First-principles data

W2O5 (C2/c), -1% biaxial strain in the (001) plane by r2SCAN => longest W bond length in the first coordination shell 2.097 Å, perpendicular strain ε⊥ along the (001) normal 1.120 %